{"formula": "NASICON-type lithium zirconium phosphate", "sg": "R-3c", "xc": "r2SCAN", "unit-cell volume (hexagonal axes, 108 atoms) [Å³]": 1486}
{"formula": "hexagonal CsGeP", "sg": "P63mc", "xc": "r²SCAN+rVV10", "unit-cell volume (6 atoms) [Å³]": 170.2}
{"formula": "hexagonal NbMoCN", "sg": "P-6m2", "xc": "PBEsol", "unit cell volume (Z = 2) [Å³]": 84.09}
{"formula": "cubic NbGaF3", "sg": "Pm-3m", "xc": "PBEsol", "volume of the unit cell [Å³]": 74.10, "number of atoms in the cell": 5}
{"formula": "hexagonal Zn4InAlO7", "sg": "P63/mmc", "xc": "r2SCAN", "volume of the unit cell (26 atoms) [Å³]": 298.8}
{"formula": "monoclinic Ni2Cu", "sg": "P2/m", "xc": "MACE-MPA-0 (machine-learned potential)", "cell volume V [Å³]": 67.49, "number of formula units Z": 2}
{"formula": "CrTaO4", "sg": "P2/m", "xc": "r²SCAN+U", "unit cell volume (Z = 6) [Å³]": 411.1, "volume per atom [Å³]": 11.42}
{"formula": "orthorhombic Hf3Nb5C5N3", "sg": "Amm2", "xc": "PET-MAD-S 1.6 (machine-learned potential)", "unit cell volume (Z = 2) [Å³]": 368.0, "volume per atom [Å³]": 11.50}
{"formula": "Bi7SbS12", "sg": "Pm", "xc": "r²SCAN+D3(BJ)", "conventional cell volume [Å³]": 498.9, "number of atoms in the cell": 20, "volume per atom [Å³]": 24.94}
{"formula": "hexagonal cesium auride oxide", "sg": "P63/mmc", "xc": "r2SCAN", "volume of the unit cell (10 atoms) [Å³]": 377.8}
{"formula": "rhombohedral MgHgS2", "sg": "R3m", "xc": "PBEsol", "unit cell volume (hexagonal axes, 12 atoms) [Å³]": 287.5}
{"formula": "hexagonal Ni3Au", "sg": "P63/mmc", "xc": "r²SCAN+rVV10", "volume of the unit cell (Z = 2) [Å³]": 97.56}